compound & symmetry & system & theory & remark & energy relative to the ordered C2/m structure [meV atom⁻¹] \\
\hline
triclinic Pb$_{2}$Cd$_{2}$SnSe$_{5}$ & P$\bar{1}$, #2 & ordered P$\bar{1}$ structure with 50% unlike-atom pairs & DFT-r2SCAN & doubtful: it includes the strain energy of another functional's geometry & -3.178 \\